With HSE06+SOC, we obtain for CB electrons in NaBrO₂·3H₂O (P1̄) a max. power factor/τ (T = 300 K) of 13 ×10¹⁰ W/(m K² s), a max. power factor/τ (T = 600 K) of 28 ×10¹⁰ W/(m K² s) and a max. power factor/τ (T = 900 K) of 41 ×10¹⁰ W/(m K² s).
With r²SCAN+rVV10, we obtain for Ba2InTiS5 (Cmc21) a ⟨μ_spin(Ti)⟩ including induced moments of 1 μ_B.
Calculations on a GaSb/InGaSb (In fraction 0.25) heterostructure, (001) orientation, at the in-plane lattice constant of GaSb with HSE06+SOC yield a conduction-band offset (second layer minus the first layer) of -0.107 eV, a valence-band offset (first layer minus the second layer) of -0.083 eV, a calculated band gap of the first layer of 0.589 eV and a calculated band gap of the second layer of 0.400 eV.
Calculations on PdPtSbO₆ (C2/c) with r2SCAN meta-GGA yield an EFG Vzz (Sb) of 7.39 ×10²¹ V/m², an EFG asymmetry (Sb) of 0.48, an absolute value of eQV_zz/h at the antimony nucleus of 97.0 MHz and a position of the highest-frequency peak in the antimony NQR spectrum of 27.9 MHz.
Calculations on Sc5Sb3 (Pnma) with r2SCAN meta-GGA yield a shortest Sc–Sb distance of 2.85 angstrom.
With r2SCAN meta-GGA, we obtain for a substitutional niobium impurity at the zirconium site adjacent to a vacant zirconium site in monoclinic ZrO₂ a minimum computed energy of the pair at 4.56 Å relative to the pair at its shortest separation (total charge -3) of 0.64 eV.
With r²SCAN+rVV10, we obtain for RbHPo (Amm2) a mean Bader atomic volume of rubidium of 31.1 Å3, a mean Bader atomic volume of hydrogen of 8.7 Å3 and a mean Bader atomic volume of polonium of 56.1 Å3.
With PET-OMat-S+D3(BJ) (machine-learned potential), we obtain for La2SnI2 (P-3m1) a shear modulus (VRH average) of 9.93 GPa, a modulus of elasticity (Hill average) of 25.70 GPa, a second-order elastic constant C11 of 36.23 GPa, a second-order elastic constant C12 of 14.22 GPa, a second-order elastic constant C13 of 14.45 GPa and a second-order elastic constant C33 of 29.43 GPa.
With r2SCAN meta-GGA, we obtain for K₂Ti₈O₁₇ (C2/m) a me* (DOS) of 15 m0, a NC (300 K) of 1.4e+21 cm⁻³, an energy separation between the two lowest conduction bands of 0.02 eV, a mh* of 6.8 m0, a density of states effective mass of holes of 7.6 m0 and a hole effective density of states (Nv) at 300 K of 5.2e+20 cm⁻³.
Calculations on an orthorhombic Y₃Ge₄ (001)/rhombohedral B₆P (011̄2) stack with r²SCAN+rVV10 (remark: this method failed a lab check: work of separation) yield a work of separation W_sep of 2.52 J m⁻².
Calculations on SnGe₄S₂Te₃ (Cm) with optB86b-vdW yield an average electron effective mass of 0.14 m0.
With r²SCAN+D3(BJ), we obtain for hexagonal W₂N₃ (+3.6% [0001] uniaxial strain) a DOS within ~0.2 eV of EF of 0.355 states/eV per atom, a total energy per atom referenced to zero strain of 3.475 meV per atom and a tension-positive uniaxial stress of 2.386 GPa.
Calculations on C₆H₂₀BGaO (P1̄) with r²SCAN+rVV10 yield a ⟨q_Bader⟩(Ga) of 1.43 e, a ⟨q_Bader⟩(H) of -0.10 e, a ⟨q_Bader⟩(B) of 1.80 e, a ⟨q_Bader⟩(C) of -0.01 e and a ⟨q_Bader⟩(O) of -1.15 e.
With mBEEF, we obtain for NbVRu (I4mm) a volume of 14.7 Å³/atom.
Calculations on Au₃SbS₃ (R3c) with r²SCAN+SOC yield an electrical conductivity per relaxation time σ/τ of the undoped material at 900 K of 0.0012 ×10¹⁸ per Ω m s.
Calculations on a hexagonal WS₂ (0001)/tetragonal Cu₂CdSiTe₄ (103) stack with r²SCAN+rVV10 yield a work of separation W_sep of 0.25 J m⁻², a shortest nearest-neighbor distance across the interface of 2.31 angstrom and an interfacial dipole shift of -0.29 eV.